Ba$_{2}$Pt$_{3}$CuGe$_{4}$ in P$\bar{4}$m2 was studied in r²SCAN, where its quadrupole coupling size (Cu) equals 7.88 MHz and its highest NQR line (Cu) equals 3.94 MHz.
Within r²SCAN+rVV10, LiInTeSe in I212121 is found to have a mean Bader charge (Li) of 0.88 e, a mean Bader charge (In) of 1.00 e, a mean Bader charge (Te) of -0.82 e and a mean Bader charge (Se) of -1.05 e.